Calculated properties

ZrVI6 (P-31m) was studied in r²SCAN+U+rVV10, where its volume of the conventional unit cell equals 302.2 Å³ and its number of atoms in the cell equals 8.

delafossite CuRhO2 (R-3m) was studied in r²SCAN+U, where its volume of the conventional unit cell (hexagonal axes) equals 140.8 Å³, its number of formula units Z equals 3 and its volume per atom equals 11.73 Å³.

Hg4ZnSeTe4 (I-4m2) was studied in Stillinger-Weber (force field), where its volume of the conventional unit cell equals 628.5 Å³ and its number of atoms in the cell equals 20.

Within PET-MAD-S 1.6 (machine-learned potential), Ag4PbP10 (R3m) is found to have a volume of the conventional unit cell (hexagonal axes, Z = 3) of 963.1 Å³.

Within r²SCAN+U+rVV10, Bi2W3O12 (P63) is found to have a volume of the conventional unit cell (Z = 2) of 557.9 Å³.

Within LAK, B2CSe (I-42d) is found to have a volume of the conventional unit cell (16 atoms) of 160.2 Å³.

W3NiRh4 (I4/mmm) was studied in r²SCAN, where its volume of the conventional unit cell (Z = 2) equals 224.2 Å³ and its volume per atom equals 14.01 Å³.

Within PET-OMat-S (machine-learned potential), Zr2NbCN2 (I4mm) is found to have a volume of the conventional unit cell of 144.5 Å³, a number of formula units Z of 2 and a volume per atom of 12.04 Å³.

HfCuAs2 (P4/nmm) was studied in r²SCAN, where its volume of the conventional unit cell (Z = 2) equals 133.5 Å³.

Sn4OF6 (P212121) was studied in HSE06, where its volume of the conventional unit cell equals 934.1 Å³ and its number of formula units Z equals 4.

NbSiC2 (P3m1) was studied in PW91, where its volume of the conventional unit cell equals 99.10 Å³ and its number of atoms in the cell equals 8.

Within PBE, Rb4MoSe4 (P-43m) is found to have a volume of the conventional unit cell of 345.6 Å³, a number of formula units Z of 1 and a volume per atom of 38.41 Å³.

Lu2MnTiO6 (P21/c) was studied in HSE06, where its volume of the conventional unit cell (Z = 2) equals 228.0 Å³.

Hf3Zr3TcSb2 (P-62m) was studied in PBEsol, where its volume of the conventional unit cell equals 187.9 Å³, its number of atoms in the cell equals 9 and its volume per atom equals 20.88 Å³.

WGeV (I4mm) was studied in SevenNet-l3i5 (machine-learned potential), where its volume of the conventional unit cell equals 87.82 Å³ and its number of formula units Z equals 2.

PbSnCl6 (R3) was studied in PET-OMat-S+D3(BJ) (machine-learned potential), where its volume of the conventional unit cell (hexagonal axes, Z = 3) equals 705.8 Å³.

Within r²SCAN+rVV10, CuBr (P-3m1) is found to have a volume of the conventional unit cell of 86.64 Å³ and a number of atoms in the cell of 4.

Within HSE06, ZrTi2O6 (P1) is found to have a volume of the conventional unit cell (36 atoms) of 389.5 Å³.

Sn2Si7C (R3m) was studied in GFN1-xTB (tight binding), where its volume of the conventional unit cell (hexagonal axes) equals 637.2 Å³ and its number of atoms in the cell equals 30.

Within r²SCAN+rVV10, Fr8I3Br4 (C2/m) is found to have a volume of the conventional unit cell of 1754 Å³, a number of formula units Z of 2 and a volume per atom of 58.48 Å³.

Within r²SCAN+rVV10, RuWO5 (C2) is found to have a volume of the conventional unit cell of 1564 Å³ and a number of atoms in the cell of 140.

Within r²SCAN, cubic perovskite CaNiH3 is found to have a volume of the conventional unit cell (Z = 1) of 42.85 Å³ and a volume per atom of 8.570 Å³.

Within optB88-vdW, Pb2TiHfO6 (Pmm2) is found to have a volume of the conventional unit cell (10 atoms) of 137.4 Å³.

Within LDA, zinc-blende GaSb (F-43m) is found to have a volume of the conventional unit cell of 220.6 Å³ and a number of atoms in the cell of 8.

AgAuGa2Se8 (P-1) was studied in MACE-MPA-0 (machine-learned potential), where its volume of the conventional unit cell (12 atoms) equals 285.1 Å³.

Mg2CuAl (P4mm) was studied in r²SCAN, where its volume of the conventional unit cell (Z = 1) equals 68.93 Å³.

Within rev-vdW-DF2, ZrTi3Se8 (R-3m) is found to have a volume of the conventional unit cell (hexagonal axes, 36 atoms) of 837.7 Å³.

PtCo2CuRuAl5 (Cm) was studied in PET-OMat-S (machine-learned potential), where its volume of the conventional unit cell (Z = 2) equals 283.5 Å³ and its volume per atom equals 14.18 Å³.

Hg3Ti2O7 (Cmc21) was studied in r²SCAN+rVV10, where its volume of the conventional unit cell equals 578.9 Å³ and its number of atoms in the cell equals 48.

Within r²SCAN, RuPt2 (Cmcm) is found to have a volume of the conventional unit cell of 176.9 Å³ and a number of atoms in the cell of 12.

Within PET-OMat-S (machine-learned potential), coesite (SiO2) (C2/c) is found to have a volume of the conventional unit cell (Z = 16) of 569.8 Å³.

Tb4Rh7Sb6 (Im-3m) was studied in r²SCAN, where its volume of the conventional unit cell (Z = 2) equals 669.8 Å³.